EAM (force field) predicts that Ta2Ni3 (P4/nmm, tetragonal) (remark: doubtful: it relaxed to a cell whose proportions differ from the given one's by over 8%) has a cell volume (Z = 2) of 132.9 Å³.
r2SCAN meta-GGA predicts that Li4PdGeTe (R3m) has a cell volume (hexagonal axes) of 383.9 Å³, a number of atoms in the cell of 21 and a volume per atom of 18.28 Å³.
r2SCAN meta-GGA gives MgAuScO3 (R3m, rhombohedral) a cell volume (hexagonal axes, Z = 3) of 235.8 Å³ and a volume per atom of 13.10 Å³.
DFT-LDA predicts that calcite CaCO3 (R-3c, rhombohedral) has a cell volume (hexagonal axes) of 348.6 Å³ and a number of atoms in the cell of 30.
PBE+D3(BJ) gives Bi2Te3-type In2Te3 a cell volume (hexagonal axes, 15 atoms) of 449.4 Å³ and a volume per atom of 29.96 Å³.
DFT (PBEsol) predicts that ZrRuCoGa (F-43m) has a cell volume (Z = 4) of 227.9 Å³ and a volume per atom of 14.24 Å³.
DFT (PBEsol) gives K2LiIrH6 (P-3m1, trigonal) a cell volume of 138.2 Å³, a number of atoms in the cell of 10 and a volume per atom of 13.82 Å³.
DFT (PBEsol) gives Ag2ZnHgAs2S6 (P1, triclinic) a cell volume of 250.3 Å³, a number of atoms in the cell of 12 and a volume per atom of 20.86 Å³.
r2SCAN meta-GGA gives BaSrMgH6 (P3m1, trigonal) a cell volume (Z = 1) of 118.1 Å³.
DFT (PBEsol) predicts that NbSiC2 (P3m1, trigonal) has a cell volume (12 atoms) of 145.4 Å³.
r2SCAN meta-GGA predicts that Ti16CoSi31 (C2, monoclinic) has a cell volume of 1341 Å³ and a number of formula units Z of 2.
GFN1-xTB (tight binding) predicts that Al3P2As (Imm2, orthorhombic) has a cell volume (12 atoms) of 257.0 Å³ and a volume per atom of 21.42 Å³.
SevenNet-l3i5 (machine-learned potential) predicts that K2TaNbO6 (Fm-3m) has a cell volume (40 atoms) of 528.9 Å³ and a volume per atom of 13.22 Å³.
HSE06 hybrid DFT gives PtPdGe2 (Pmn21, orthorhombic) a cell volume of 129.1 Å³ and a number of atoms in the cell of 8.
r2SCAN meta-GGA gives La4Cu3Ge2O6 (P-3m1, trigonal) a cell volume (Z = 1) of 239.1 Å³.
MACE-MPA-0 (machine-learned potential) predicts that InGa5B2P8 (R3m, rhombohedral) has a cell volume (hexagonal axes) of 921.4 Å³ and a number of atoms in the cell of 48.
DFT (PBEsol) predicts that HfPtSi (Pnma, orthorhombic) has a cell volume of 189.4 Å³, a number of formula units Z of 4 and a volume per atom of 15.78 Å³.
r²SCAN+D4 predicts that YAuGe (P63mc, hexagonal) has a cell volume of 124.3 Å³ and a number of atoms in the cell of 6.
r²SCAN+U predicts that Ga2Ti2O7 (P-1, triclinic) has a cell volume (11 atoms) of 126.7 Å³.
HSE06 hybrid DFT gives Cu4TiSe4 (I-42m, tetragonal) a cell volume (Z = 2) of 364.9 Å³.
AM05 gives Cs2Cd3Te4 (Ibam) a cell volume (Z = 4) of 1401 Å³.
SevenNet-l3i5 (machine-learned potential) predicts that Li3ScAs2 (P-3m1, trigonal) has a cell volume of 98.48 Å³ and a number of atoms in the cell of 6.
DFT-LDA gives omega-Nb (P6/mmm) a cell volume (3 atoms) of 52.34 Å³ and a volume per atom of 17.45 Å³.
r2SCAN meta-GGA predicts that MnCo2CuC (P4/mmm, tetragonal) has a cell volume of 54.80 Å³ and a number of formula units Z of 1.
Stillinger-Weber (force field) gives Zn4SSe2Te (Pm) a cell volume of 188.4 Å³, a number of atoms in the cell of 8 and a volume per atom of 23.54 Å³.
PET-OMat-S+D3(BJ) (machine-learned potential) gives CdHgZnS3 (P3m1) a cell volume of 281.1 Å³ and a number of formula units Z of 2.
DFT (PBE) gives MnP-type PtGe (Pnma) a cell volume (8 atoms) of 135.0 Å³.
EAM (force field) gives Zr8FeNi3 (P422, tetragonal) a cell volume of 214.3 Å³, a number of atoms in the cell of 12 and a volume per atom of 17.85 Å³.
PET-OMat-S+D3(BJ) (machine-learned potential) predicts that ScYGaN3 (P3m1, trigonal) has a cell volume of 70.10 Å³ and a number of formula units Z of 1.
r2SCAN meta-GGA gives Zr2OS (P63/mmc, hexagonal) a cell volume of 117.4 Å³ and a number of atoms in the cell of 8.
r2SCAN meta-GGA gives LuNb3O6 (P63/mcm, hexagonal) a cell volume of 250.4 Å³ and a number of atoms in the cell of 20.
r2SCAN meta-GGA predicts that LiZrPt2 (P4/mmm, tetragonal) has a cell volume of 64.52 Å³ and a number of atoms in the cell of 4.